First-principles data

amorphous 87HfO2–13Al2O3 (mol%)
functional: r2SCAN+rVV10
remark: a learned potential made the glass
phonon entropy at 300 K: 2.27 k_B per atom
zero-point vibrational energy: 72.2 meV/atom